Simulation summary

Formula, Symmetry, Case, Theory, Result
barium carbide Ba₃C, P6₃/mcm, "Zr_Ba center, x_Zr = 5.56%", DFT-PBE, lattice constant c 7.235 Å; mean distance from the doped site to its 2 nearest neighbours 2.079 Å; change in volume per atom -3.595 %
gallium aluminum nitride GaAl₂N₃, I4/mmm, -2.25% (100) biaxial strain, DFT-PBEsol, lattice constant c 12.07 Å; density 5.476 g/cm³; mean distance to the nearest neighbour 1.992 Å; shortest distance from Ga to its first shell of neighbours 2.041 Å; longest distance from Ga to its first shell of neighbours 2.043 Å; strain normal to the (100) plane 0.859 %
MnZn₃ intermetallic, P4/mmm, +1.5% (100) biaxial strain, DFT-PBE, lattice constant c 3.719 Å; density 7.433 g/cm³; mean distance to the nearest neighbour 2.670 Å; shortest distance from Zn to its first shell of neighbours 2.670 Å; longest distance from Zn to its first shell of neighbours 2.747 Å; strain normal to the (100) plane -1.192 %
Ta₂CN, P4/nmm, +1% (100) biaxial strain, DFT-PBE, lattice constant c 9.032 Å; density 14.41 g/cm³; mean distance to the nearest neighbour 2.211 Å; shortest distance from C to its first shell of neighbours 2.198 Å; longest distance from C to its first shell of neighbours 2.225 Å; strain normal to the (100) plane -0.747 %